Simulation summary

Calculations on a-HfO₂ with a BaPt metal gate with DFT-r2SCAN (remark: a learned potential made the glass; this method failed a lab check: effective work function on HfO₂) yield an effective workfunction Φ_eff of 3.256 eV.
Calculations on crystalline Ni3Mo on amorphous ZrO2 with 4.5 O/nm² between them with DFT-r2SCAN (remark: a learned potential made the glass; this method failed its lab check) yield an effective workfunction Φ_eff of 4.512 eV.
Calculations on a-ZrO₂ with a crystalline Zr₃ScN₄ metal gate with DFT-r2SCAN (remark: a learned potential made the glass; this method failed its lab check) yield an effective workfunction Φ_eff of 3.368 eV.
Calculations on a-HfO₂ with a W₃Sr metal gate with DFT-r2SCAN (remark: a learned potential made the glass; this method failed a lab check: effective work function on HfO₂) yield an effective workfunction Φ_eff of 3.125 eV.
Calculations on a-SiO₂ with a Zn₃Y metal gate with DFT-r2SCAN (remark: a learned potential made the glass) yield an effective workfunction Φ_eff of 3.570 eV and a vacuum WF of the gate electrode with the dielectric removed of 3.127 eV.
Calculations on a-HfO₂ with a TiZr metal gate with DFT-r2SCAN (remark: a learned potential made the glass; this method failed a lab check: effective work function on HfO₂) yield an effective workfunction Φ_eff of 3.568 eV.
Calculations on a-HfO₂ with a W₃Al metal gate with DFT-r2SCAN (remark: a learned potential made the glass; this method failed a lab check: effective work function on HfO₂) yield an effective workfunction Φ_eff of 3.66 eV.